Computed values

At the DFT-r2SCAN level, In$_3$P$_2$Sb (I-4m2) shows a conventional cell volume (Z = 2) of 344.0 Å³ and a volume per atom of 28.66 Å³.